ordered AlSb0.25As0.75 in P-43m; PET-OMAD-S (machine-learned potential); longitudinal acoustic velocity (polycrystalline average) 5.274 km s⁻¹; shear sound speed (polycrystalline) 2.970 km s⁻¹; elastic Debye temperature θ_D 339.2 K
rock-salt tin antimonide in Fm-3m; r2SCAN meta-GGA; DOS near E_F (about ±0.2 eV) 0.380 states/eV per atom; Fermi velocity averaged over the Fermi surface 14.55 10⁵ m/s
Mg2MnH7 in P42; r2SCAN meta-GGA; density 2.52 g/cm3; E_hull (compound itself excluded from the hull) -5 meV/atom; cohesive energy per atom 2.52 eV/atom
RuIrGeV in P4mm; r2SCAN+SOC; V/N 14 A^3/atom
tetragonal double perovskite Sr2GaSbO6; G₀W₀@r2SCAN (with r2SCAN's spin-orbit coupling added); calculated G0W0+SOC direct band gap 3.88 eV; calculated G0W0+SOC direct–fundamental gap difference 0.00 eV
zinc-blende ZnS, pressurized to 7.5 GPa; revPBE+D3(BJ); harmonic average of the effective mass of holes over crystal directions 0.380 m_0 [experiment: ZnS (zincblende, F-43m) at ambient pressure: hole mass = 0.59 m_e (300 K)]
Na2Be3Al2F14 in P1; r2SCAN+rVV10; magnetic moment 0.0 μ_B/atom
PbHg2Br3Cl3 in R3, gap: HSE06, wavelength: 589, thickness: 500; r2SCAN+rVV10 with independent particles and HSE06's gap; ion-clamped dielectric constant within the independent-particle approximation (IPA) 4.87
Ga3P2As in I-4m2; r2SCAN+rVV10; V/N 21 A^3/atom
CaLa in P4/mmm; GGA-PBEsol; density 4.010 g/cm3; mean NN distance 3.628 Å; mean separation ⟨d⟩ between calcium and its 12 closest neighbors 3.749 Å; mean separation ⟨d⟩ between lanthanum and its 12 closest neighbors 3.749 Å
Y3PbC in Pm-3m; GGA-PBEsol; B_0 85 GPa
TaWMoRu in F-43m; MACE-MPA-0 (machine-learned potential); minimum optical phonon frequency ω_min at the Γ point (imaginary modes negative) 125.3 1/cm
CsPdH4 in P4/mmm; r2SCAN+rVV10; magnetic moment 0.0 μ_B/atom
antifluorite sodium selenide, +0.5% isotropic strain within the (111) plane; GGA-PBEsol; minimum optical phonon frequency ω_min at the Γ point (imaginary modes negative) 155.5 1/cm; average lattice thermal conductivity at room temperature 4.045 W/m-K; lattice thermal conductivity perpendicular to the c axis at room temperature 4.000 W/m-K; c-axis phonon thermal conductivity κ_ph at room temperature 4.133 W/m-K; average κ_L at room temperature (isotopically pure) 4.087 W/m-K
BAsH2 in P213, start: r²SCAN; GW (G₀W₀@r2SCAN); calculated E_g 4.8 eV
CaMg2P2 in P-3m1; G0W0 with the Bethe-Salpeter equation (from r2SCAN); lowest direct excitonic transition energy from G₀W₀ and the Bethe–Salpeter equation 3.39 eV; calculated E_b of the optical-gap exciton 0.23 eV